Within DFT-PBEsol, trigonal gallium aluminum antimonide GaAl$_{2}$Sb$_{3}$ (space group P3m1) (at a pressure of 2 GPa) is found to have a softest optical mode frequency at q = 0 (negative if unstable) of 40.55 cm-1, an average lattice thermal conductivity at room temperature of 29.21 W m⁻¹ K⁻¹, a κ$_{L}$ perpendicular to c at room temperature of 30.16 W m⁻¹ K⁻¹, a c-axis lattice thermal conductivity at room temperature of 27.31 W m⁻¹ K⁻¹ and an average lattice thermal conductivity of the isotopically pure crystal at room temperature of 29.79 W m⁻¹ K⁻¹. Within DFT-r2SCAN, Nb5VRu6 (space group Immm) is found to have a reflectance at 450 nm of 61 %, a reflectance at 550 nm of 62 %, a reflectance at 633 nm of 61 % and a reflectance at 650 nm of 61 %. rhombohedral Mg-Pd-Pt-Ag compound Mg$_{4}$PdPt$_{2}$Ag (space group R$\bar{3}$m) was studied in DFT-r2SCAN, where its bulk elastic modulus equals 108 GPa. tetragonal BBaIr$_{2}$P (space group I4mm) was studied in DFT-r2SCAN, where its Ba 5d partial density of states at the Fermi level per eV per Ba atom equals 0.14, its Ir 5d partial density of states at the Fermi level per eV per Ir atom equals 0.24, its B 2p partial density of states at the Fermi level per eV per B atom equals 0.10 and its P 3p partial density of states at the Fermi level per eV per P atom equals 0.22. Within DFT-r2SCAN, Ba3CaTe4 (space group Cmmm) (-1% biaxial strain in the (001) plane) is found to have a first-shell Ca bond distance (max.) of 3.341 Å and a lattice strain perpendicular to the (001) planes of 0.744 %. Within r2SCAN+U+rVV10, triclinic Cl$_{7}$Mo$_{2}$O$_{2}$Tl (space group P$\bar{1}$) is found to have a calculated E$_{g}$^dir of 2.52 eV and a calculated fundamental gap including spin–orbit effects of 2.51 eV. monoclinic CSSc$_{4}$Te$_{2}$ (space group P2/m) was studied in DFT-r2SCAN, where its interband ε$_{2}$ at 3 eV equals 8.7 and its interband ε$_{2}$ at 5 eV equals 8.7. Within DFT-r2SCAN, LiTlZnF4 (space group P21/m) is found to have a volume per atom of 14.7 Å3/atom. Within r2SCAN+rVV10 with HSE06 band edges, the tetragonal SrO$_{2}$(001)/cubic GeTe(110) interface is found to have a VBM of SrO$_{2}$ relative to GeTe of -1.82 eV and a CBM of SrO$_{2}$ relative to GeTe of 2.61 eV. the Al$_{2}$O$_{3}$/largely disordered Ta$_{3}$Ba interface, with 7 O/nm² at the interface was studied in r2SCAN with HSE06 band edges (remark: a learned potential made the glass; doubtful), where its E$_{F}$ − E$_{v}$ at the interface equals 5.171 eV. tetragonal Ag-Cu-Bi compound AgCuBi (space group I4/mmm) was studied in DFT-HSE06, where its density of states within about 0.2 eV of the Fermi energy equals 0.361 states/eV per atom. hexagonal gallium aluminum telluride GaAlTe$_{2}$ (space group P$\bar{6}$m2) was studied in HSE06+D3, where its softest optical mode frequency at q = 0 (negative if unstable) equals 13.31 cm-1.